DFT results

Q: What does DFT (r2SCAN) give for Cu1 Ge2 Pt7 [#139]?
A: The electric field gradient Vzz at Cu is 1.31 ×10²¹ V/m², the asymmetry parameter of the electric field gradient at Cu is 0.00, the Cu quadrupolar coupling constant CQ (absolute value) is 6.97 MHz, the frequency of the uppermost Cu NQR line is 3.49 MHz and the asymmetry parameter of the electric field gradient at Ge is 0.00.